First-principles data

MgZrNi2 [No. 131] / DFT-r2SCAN / conventional cell volume: 244.2 Å³ / number of atoms in the cell: 16